DFT results

SCAN0 gives Li2SiS3 (space group #36) a computed band gap of 5.1 eV. r²SCAN+rVV10 gives InPSeS3 (space group P1) (at 600 K) a frequency below which heat is carried (50%) of 34 cm-1 and a frequency below which heat is carried (90%) of 57 cm-1. r2SCAN predicts that K5H4Cl (space group #166) has an electron mass (in the ab plane) of 0.56 m_e and an electron mass (along c) of 1.6 m_e. r2SCAN predicts that VNi2Pt2 (space group C2/m) has a resistivity times mean free path along worst axis of 13.2 ×10⁻¹⁶ Ω m² and a spin polarisation of current of 15 %. HSE06 + spin-orbit coupling predicts that holes in 1T-TiS2 has a Seebeck coefficient at 900 K (doping 1e+18 per cm³) of 157 μV/K, a Seebeck coefficient at 900 K (doping 1e+19 per cm³) of 336 μV/K, a Seebeck coefficient at 900 K (doping 1e+20 per cm³) of 256 μV/K and a Seebeck coefficient at 900 K (doping 1e+21 per cm³) of 109 μV/K. r²SCAN+rVV10 gives CsCdInBr6 (space group #149) an energy above hull of 50 meV/atom, a cohesive energy of 2.76 eV/atom and a density of 4.05 g/cm³. r2SCAN gives Cu3MnSe2S2 (space group #5) a mean Bader basin volume (Cu) of 13.6 Å³, a mean Bader basin volume (Mn) of 12.8 Å³, a mean Bader basin volume (Se) of 27.0 Å³ and a mean Bader basin volume (S) of 23.6 Å³. r2SCAN gives La(CN2)Cl (space group #11) (temp. 300 K) a cubic forces at classical thermal displacements percent of harmonic of 15, a four phonon percent of heat carrying phonons scattering of 7 and a tunnelling percent of conductivity of 5. r²SCAN+rVV10 shifted to the HSE06 gap predicts that ordered Rb1.5K0.5UTe3 (space group #12) has a refractive index at long wavelengths of 2.35, an electronic permittivity of 5.52, a refractive index at 589 nm of 2.63, a birefringence at long wavelengths of 0.231, a birefringence at 589 nm of 0.398 and an onset of direct absorption at 1 per μm of 2.04 eV. r²SCAN+D3(BJ)-ATM predicts that MgIn2ZrN4 (space group #121) has a lowest optical phonon at the zone centre (negative if imaginary) of 134.0 cm⁻¹, a mean electronic relative permittivity of 6.081 and a long-wavelength refractive index (mean over directions) of 2.466. r2SCAN gives Zr7O11N2 (space group #1) (remark: without LO-TO splitting) a top optical phonon of 780 cm-1. r²SCAN+rVV10 predicts that amorphous 58.3SiO2–14.3B2O3–27.4ZnO (mol%) (remark: a learned potential made the glass) has a density of 2.687 g/cm³, a Young's modulus of 49.198 GPa, a mean coordination of the cations of 3.696, a mean bond length of 1.653 Å and a formation energy of -2.590 eV/atom. r²SCAN with HSE06 band edges gives S vacancy in B2CS (space group I-42d) (remark: further charges may be stable) a unpaired electrons (charge +2) of 0.00, a unpaired electrons (charge +1) of 1 and a unpaired electrons (charge 0) of 0.00. r²SCAN+rVV10 predicts that CaYAuTe3 (space group #11) has a mean phonon frequency (Ca) of 144 cm-1, a mean phonon frequency (Y) of 133 cm-1, a mean phonon frequency (Au) of 48 cm-1 and a mean phonon frequency (Te) of 101 cm-1. HSE06 predicts that Tl2SnCl2F2 (space group #139) has a computed band gap of 2.3 eV. r²SCAN+rVV10 gives Ag3InAl2Se6 (space group #82) a nearest neighbours (Al–Se) of 2.39 Å, a nearest neighbours (In–Se) of 2.59 Å and a nearest neighbours (Ag–Se) of 2.63 Å. r²SCAN+U gives CdMoO2(PO4) (space group #14) an electrons per atom (filled shells, O 2p) of 5.0 and a band centre from the valence band top (filled shells, O 2p) of -3.53 eV. r2SCAN predicts that ScHf (space group #59) has an elastic constant (C11) of 145 GPa, an elastic constant (C12) of 40.4 GPa, an elastic constant (C13) of 57.9 GPa, an elastic constant (C22) of 148 GPa, an elastic constant (C23) of 51.6 GPa and an elastic constant (C33) of 133 GPa. r2SCAN predicts that ordered Ba1.5Ca0.5GeO4 (space group #164) has a volume of 16 Å³/atom. r²SCAN+U predicts that Ba3NiO4 (space group Pmmm) has a bulk modulus of 92 GPa. r²SCAN+rVV10 gives ZnGa2SnAs4 (space group #82) an energy of formation of -0.3 eV/atom. r²SCAN with HSE06's shift predicts that amorphous Si0.93Sr0.07O0.133N1.198 (remark: a learned potential made the glass) has a computed Tauc gap of 4.617 eV and a refractive index at 633 nm of 1.990. r2SCAN gives a (021)-oriented surface of MgSn2Bi2 (space group #36) a surface energy of 0.3 J/m2. HSE06 predicts that the (11-20) surface of Y2TeS (space group P63/mmc) (10.0 Å film) has a computed band gap of 0.0 eV.